Computed values

6H-SiC in P6₃mc, #186; HSE06; unit cell volume: 123.4 Å³; number of formula units Z: 6; volume per atom: 10.28 Å³
Sn in Imma, #74; GFN1-xTB (tight binding) (remark: doubtful); volume of the unit cell (4 atoms): 89.72 Å³; volume per atom: 22.43 Å³